DFT results

Q: What does PBEsol+DMFT give for RhCuTe4 in P2/m (+0.8% strain applied along the [100] axis)?
A: The γ is 4.560 mJ/(mol K²).